[PET-OMAD] BaO6Ta2 (space group Fm-3m, cubic): temperature derivative of pressure at constant volume and 300 K from a machine-learned interatomic potential = 1.74 MPa/K
[PET-OMat] GeLaRhSi (space group Cmcm, orthorhombic): temperature derivative of pressure at constant volume and 300 K from a machine-learned interatomic potential = 2.87 MPa/K
[PET-OMAD] BLiO4Zn2 (space group Pc, monoclinic): temperature derivative of pressure at constant volume and 300 K from a machine-learned interatomic potential = 2.79 MPa/K
[PET-OMat] PaRe2Ta (space group Fm-3m, cubic): temperature derivative of pressure at constant volume and 300 K from a machine-learned interatomic potential = 4.33 MPa/K
[PET-OMat] Al3O7V (space group R3m, rhombohedral): temperature derivative of pressure at constant volume and 300 K from a machine-learned interatomic potential = 0.63 MPa/K
[PET-OMAD] B2Hf2W (space group P4/mbm, tetragonal): temperature derivative of pressure at constant volume and 300 K from a machine-learned interatomic potential = 3.57 MPa/K
[PET-MAD] LaMg2Ag2 (space group I4/mmm): temperature derivative of pressure at constant volume and 300 K from a machine-learned interatomic potential = 2.92 MPa/K
[PET-MAD] Zr2PN (space group P63/mmc): temperature derivative of pressure at constant volume and 300 K from a machine-learned interatomic potential = 4.05 MPa/K
[PET-OMAD] CuIn2NaS4 (space group I-4, tetragonal): temperature derivative of pressure at constant volume and 300 K from a machine-learned interatomic potential = 1.18 MPa/K
[PET-OMat] AlErO6W (space group P312, trigonal): temperature derivative of pressure at constant volume and 300 K from a machine-learned interatomic potential = 2.54 MPa/K
[PET-OMAD] IrNbPb (space group F-43m, cubic): temperature derivative of pressure at constant volume and 300 K from a machine-learned interatomic potential = 3.64 MPa/K
[PET-OMat] PaTc2Si (space group Fm-3m): temperature derivative of pressure at constant volume and 300 K from a machine-learned interatomic potential = 6.07 MPa/K